First-principles data

1. Pd3Ti (Pmmn): DFT (PBEsol) unit-cell volume 116.4 Å³, number of atoms in the cell 8
2. Ru8W (I4/mmm): PET-OMat-S (machine-learned potential) unit-cell volume 253.6 Å³, number of atoms in the cell 18, volume per atom 14.09 Å³
3. Sn3PbSe4 (Cmmm): DFT (PBEsol) unit-cell volume 429.2 Å³, number of formula units Z 2, volume per atom 26.82 Å³
4. Bi3Ca4Sr2F2 (I4/mmm): r²SCAN+rVV10 unit-cell volume (22 atoms) 612.3 Å³
5. Ti3V (Cmcm): MEAM (force field) unit-cell volume 273.4 Å³, number of formula units Z 4, volume per atom 17.09 Å³
6. BiSc4Te3 (P63/mmc): r2SCAN meta-GGA unit-cell volume 417.6 Å³, number of atoms in the cell 16
7. Al5CoRu5Mo (I-4m2): PET-OMat-S (machine-learned potential) unit-cell volume 324.1 Å³, number of atoms in the cell 24, volume per atom 13.50 Å³
8. InAgSe2 (P4/nmm): DFT (PBEsol) unit-cell volume 175.0 Å³, number of atoms in the cell 8
9. HgTlF3 (Cmcm): r2SCAN meta-GGA unit-cell volume (20 atoms) 353.4 Å³, volume per atom 17.67 Å³
10. CuAuK2O4 (Amm2): LDA+U (remark: doubtful: it relaxed to a cell whose proportions differ from the given one's by over 8%) unit-cell volume (Z = 2) 270.2 Å³
11. Y2La2Ba3O9 (R3): DFT (PBEsol) unit-cell volume (hexagonal axes) 863.5 Å³, number of atoms in the cell 48, volume per atom 17.99 Å³
12. Mg14CuFeO16 (P4/mmm): DFT-LDA unit-cell volume (Z = 1) 288.9 Å³, volume per atom 9.028 Å³